Calculated properties

K2PtSe2 (space group Immm) was studied in r2SCAN+SOC, where its unit cell volume equals 270.8 Å³ and its number of formula units Z equals 2.

CaCo2Ni3 (space group P6/mmm) was studied in DFT (r2SCAN), where its unit cell volume equals 82.68 Å³ and its number of formula units Z equals 1.

Within r2SCAN+rVV10, HeK2SiF6 (space group Fm-3m) is found to have a unit cell volume of 531.2 Å³ and a number of atoms in the cell of 40.

Within DFT (LDA), AlN (space group P-6m2) is found to have a unit cell volume of 17.33 Å³, a number of formula units Z of 1 and a volume per atom of 8.666 Å³.

Within PET-OMat-S (machine-learned potential), CsRb2Bi3Te2SSe3 (space group Cm) is found to have a unit cell volume of 851.6 Å³, a number of atoms in the cell of 24 and a volume per atom of 35.49 Å³.

Within PW91, PbFCl-type LaOI (space group P4/nmm) is found to have a unit cell volume (Z = 2) of 178.2 Å³.

Within DFT-PBEsol, Sc2BN3 (space group C2/m) is found to have a unit cell volume of 250.7 Å³ and a number of formula units Z of 4.

Within DFT-PBE, YInB2N4 (space group Cm) is found to have a unit cell volume of 205.5 Å³ and a number of formula units Z of 2.

Within HSE12, MnReIr10 (space group C2/m) is found to have a unit cell volume (24 atoms) of 336.0 Å³.

Within vdW-DF-cx, ordered Cs0.5K0.25Rb0.25CaSb (space group I4mm) is found to have a unit cell volume (24 atoms) of 981.3 Å³.

Within vdW-DF3-opt2, VMo3 (space group Immm) is found to have a unit cell volume (Z = 2) of 119.1 Å³.

Within r2SCAN+rVV10, Cs2PdI6 (space group Fm-3m) is found to have a unit cell volume of 1438 Å³, a number of formula units Z of 4 and a volume per atom of 39.95 Å³.

Within DFT (LDA), Ag2SrO2 (space group P-3m1) is found to have a unit cell volume (5 atoms) of 74.07 Å³ and a volume per atom of 14.81 Å³.

Within DFT-PBEsol, Co2Pt (space group I4_1/amd) is found to have a unit cell volume (24 atoms) of 291.6 Å³.

Within DFT (r2SCAN), YTi4N4 (space group I4/m) is found to have a unit cell volume (18 atoms) of 208.3 Å³.

NbMo3 (space group P4_2/mmc) was studied in HSEsol+SOC, where its unit cell volume (8 atoms) equals 127.2 Å³ and its volume per atom equals 15.91 Å³.

La3AlGa2O9 (space group P-3m1) was studied in DFT-PBE, where its unit cell volume (15 atoms) equals 175.2 Å³.

Janus SnSSe (space group P3m1) was studied in PBE+D3(BJ), where its unit cell volume equals 72.12 Å³ and its number of formula units Z equals 1.

Within r2SCANh, TiBr4 (space group Pa-3) is found to have a unit cell volume of 1516 Å³ and a number of atoms in the cell of 40.

W3Pt (space group P6_3/mmc) was studied in DFT (r2SCAN), where its unit cell volume equals 125.8 Å³, its number of atoms in the cell equals 8 and its volume per atom equals 15.72 Å³.

Within DFT (r2SCAN), orthorhombic CuFe2S3 is found to have a unit cell volume of 441.1 Å³ and a number of formula units Z of 4.

Within r2SCAN+U, MgMnGe2O6 (space group R3) is found to have a unit cell volume (hexagonal axes, Z = 3) of 302.7 Å³.

Ni5Al3 (space group Cmmm) was studied in DFT-PBEsol, where its unit cell volume (16 atoms) equals 181.0 Å³.

CdI2-type CoBr2 was studied in r2SCAN+rVV10, where its unit cell volume equals 72.60 Å³ and its number of atoms in the cell equals 3.

ZrTaC (space group P3m1) was studied in SevenNet-l3i5 (machine-learned potential), where its unit cell volume equals 46.86 Å³, its number of atoms in the cell equals 3 and its volume per atom equals 15.62 Å³.

Ti2Ga3 (space group P4/m) was studied in DFT-PBE, where its unit cell volume equals 158.6 Å³ and its number of formula units Z equals 2.

Within DFT-PBEsol, MoPd3 (space group P6_3/mmc) is found to have a unit cell volume of 116.6 Å³ and a number of formula units Z of 2.

CrF3 (space group Fd-3m) was studied in r2SCAN+U, where its unit cell volume (64 atoms) equals 1053 Å³.

ferroelectric LiTaO3 (space group R3c) was studied in DFT (LDA), where its unit cell volume (hexagonal axes) equals 305.5 Å³ and its number of atoms in the cell equals 30.

ordered Cd0.5Zn0.5GeO3 (space group R3) was studied in DFT-PBE, where its unit cell volume (hexagonal axes, 30 atoms) equals 336.1 Å³ and its volume per atom equals 11.20 Å³.

BaIr2 (space group Fd-3m) was studied in r2SCAN+rVV10, where its unit cell volume (24 atoms) equals 481.2 Å³ and its volume per atom equals 20.05 Å³.

orthorhombic SiAs2 was studied in r2SCAN+D3(BJ), where its unit cell volume equals 553.2 Å³ and its number of formula units Z equals 8.